Computed values

According to r²SCAN, Sr4IrIn [C2/c] has a volume of 35.2 A^3/atom.
According to r2SCAN+rVV10 with HSE06 band edges, Se on Te's site in Ag2CdSiTe2Se2 [C2] (in the growth that favours it most) has an E_form at the VBM (q = 0) of 0.07 eV.
At the r2SCAN+rVV10 with HSE06 band edges level, the Ar(110) (Fm-3m)/Bi2GeO5(100) (Cmc2_1) heterojunction shows a hole barrier from Ar into Bi2GeO5 of -2.85 eV and an electron barrier from Bi2GeO5 into Ar of 4.03 eV.
At the r²SCAN level, CuIrSc2 [Fm-3m] shows a lowest optical phonon frequency at Γ (imaginary shown as negative) of 104.9 cm-1.
At the r²SCAN level, ZnMn5V4 [P4/mmm] shows a modulus of elasticity in shear of 78.8 GPa, an E-modulus of 186 GPa, a lateral contraction ratio ν of 0.18, a mass density of 6.62 g/cc, a bulk modulus −V(∂P/∂V) of 96.7 GPa and a universal elastic anisotropy (A_U) of 0.19.
At the r2SCAN+rVV10 level, PtSi(101) (Pnma)/BaSrTi2O6(100) (I4mm) [perovskite (110)] (remark: this method failed a lab check: work of separation) shows a work of separation per unit area of 1.24 J/m2.
According to r²SCAN, Sc2O2Te [I4/mmm] has a K/G of 2.16, a longitudinal speed of sound of 5.57 km/s, a speed of sound (transverse waves) of 2.98 km/s, a mean sound velocity v_m of 3.33 km/s, a Debye temperature of 391 K and a minimum phonon thermal conductivity of 1.0 W/m-K.
At the GGA-PBEsol level, manganese niobate (MnNb2O6) [C2/m] shows a lowest optical phonon frequency at Γ (imaginary shown as negative) of -81.20 cm-1.
According to TASK, a neutral Ca vacancy in CaTiF6 [R-3] (32-atom cell) has a net spin magnetic moment per cell of 2 μ_B and a maximum atom-resolved spin moment of 0.210 μ_B.
At the r²SCAN level, HfTiGe4 [Amm2] shows a real part of the dielectric function at 633 nm of 9.8 and an ε_2 at 633 nm of 29.
According to r²SCAN, In3Rh4Sc [C2/m] has a volume of 16.4 A^3/atom.
According to GGA-PBEsol, RbK2LaBr6 [R3] (+0.5% biaxial strain in the (0001) plane) has an energy relative to the unstrained structure of 0.118 meV/atom and an avg. in-plane stress (+ = tension) of 0.093 GPa.
According to r2SCANh, Mn3Po2Te [Pmmn] has an E_g (r2SCANh) of 1.87 eV and an E_g,dir − E_g (r2SCANh) of 0.29 eV.
At the r²SCAN level, PdMg2Y [Cmcm] shows an energy width ΔE of the hyperbolic window of 0.00 eV and an average interband dielectric loss factor ε″ over the 800–2500 nm band of 44.
According to HSE06+D3, lead hexaferrite (PbFe12O19) [P6_3/mmc] (remark: D3 may have made this false) has a Fe spin magnetic moment m_s of 3.99 μ_B and an O spin magnetic moment m_s of 0.39 μ_B.
At the a learned potential, Reuss's bound at 300 K, on a structure that the potential relaxed and DFT didn't level, Cs2KScF6 [Fm-3m] shows a MLIP-predicted bulk modulus (Reuss average) at 300 K of 35.4 GPa.
According to r²SCAN, Sn4Ag [Ccce] has a heat of formation of 0.15 eV/atom.
According to r2SCAN+rVV10, Au(110) (Fm-3m)/Rh2S3(100) (Pbcn), lattice match 2 has a minimum interfacial distance of 2.36 Å and an interfacial dipole shift of -0.101 eV.
According to r2SCAN+D3(BJ)-ATM, a (1 0 0) slab of indium phosphide (InP) [P4_2/mnm] (film 14.3 angstroms in thickness) has a computed lowest direct bandgap of 1.474 eV. Experiment gives bulk InP (sphalerite, F-43m) a band gap of 1.35 eV (at Γ).
At the r2SCAN+U level, TiCaCsF6 [C2/m] shows a computed min. direct gap of 2.05 eV.
At the HSE06 level, a vanadium-for-Hf substitution in Hf33.33O66.67 glass (remark: this method failed its lab check; a learned potential made the glass) shows a standard deviation of the (+1/0) charge transition level above the VBM across sites of 0.24 eV, a standard deviation of the (0/-1) charge transition level above the VBM across sites of 0.32 eV and a standard deviation of the (-1/-2) charge transition level above the VBM across sites of 0.37 eV.
According to r²SCAN, Rh2La2O7 [Fd-3m] (remark: metallic, and in good metals electrons carry most of the heat) has a K/G of 2.51, a longitudinal speed of sound of 6.47 km/s, a speed of sound (transverse waves) of 3.30 km/s, a mean sound velocity v_m of 3.70 km/s, a Debye temperature of 468 K and a minimum phonon thermal conductivity of 1.3 W/m-K.
At the r2SCAN+U+rVV10 level, ThCu2RbCl8 [P-1] shows a Curie–Weiss temperature of 259 K.
At the r²SCAN level, ZnInAlS4 [I-4] shows a phonon free energy F_ph(50 K) of 43 meV/atom, a phonon free energy F_ph(100 K) of 40 meV/atom, a phonon free energy F_ph(200 K) of 24 meV/atom, a phonon free energy F_ph(298 K) of 0.0 meV/atom, a phonon free energy F_ph(600 K) of -117 meV/atom and a phonon free energy F_ph(1000 K) of -330 meV/atom.
At the r2SCAN+rVV10 with HSE06 band edges level, the Na2O(110) (Fm-3m)/AlP(110) (F-43m) heterojunction, lattice match 2 shows a hole barrier from Na2O into AlP of -2.72 eV and an electron barrier from AlP into Na2O of -1.39 eV.
At the r2SCAN+U level, CrGeNbO6 [P4_2nm] (temperature: 300 K) shows a phonon frequency below which 50% of the heat is carried for a grain size of 100 nm of 128 cm-1 and a phonon frequency below which 90% of the heat is carried for a grain size of 100 nm of 309 cm-1.
According to r2SCAN+rVV10 with HSE06 band edges, the Ta_Hf defect in CdI2-type hafnium disulfide (at the chemical potential limit most favorable to the defect) has a defect formation energy with E_F halfway between the VBM and CBM of 0.20 eV.
According to r²SCAN, PdFeNi2O6 [R3] has a volume of 9.8 A^3/atom.
According to HSE06, C5H4ClNO2 [P2_1/c] has a computed min. direct gap of 3.78 eV and a computed band gap in the presence of spin-orbit coupling of 3.71 eV.
According to r2SCAN+rVV10, Ta2O5-Al2O3-ZrO2 glass (molar ratio 67.6:12.6:19.8) (remark: a learned potential made the glass) has a ρ of 6.925 g/cc, an E-modulus of 91.731 GPa, a mean cation coordination number of 5.478, an average bond length d_avg of 1.955 Å and an energy of formation of -3.097 eV/atom.
At the r2SCAN+U+rVV10 level, VMgCl4 [P2/m] shows a Néel temperature of 18 K, a mean-field critical temperature of 69 K, a Curie–Weiss temperature of -73 K, a magnon energy bandwidth of 12 meV, a spin-wave velocity v_sw (maximum) of 6.5 km/s and a lowest magnon propagation speed of 1.0 km/s.
According to r2SCAN+rVV10, Sc2Ba2Sb2P [I4/mmm] has a Sc NQCC (absolute value) of 45.1 MHz, a highest Sc NQR frequency of 9.60 MHz, an electric field gradient V_zz at Sb of -0.96 ×10²¹ V/m², an asymmetry parameter η of the Sb EFG tensor of 0.00, a Sb NQCC (absolute value) of 12.6 MHz and a highest Sb NQR frequency of 3.77 MHz.